Computed values

Task: estimate the HSE06+BSE result for SrPbHf₂O₆ (Imm2).
Answer: n at 589 nm including e–h interaction 2.417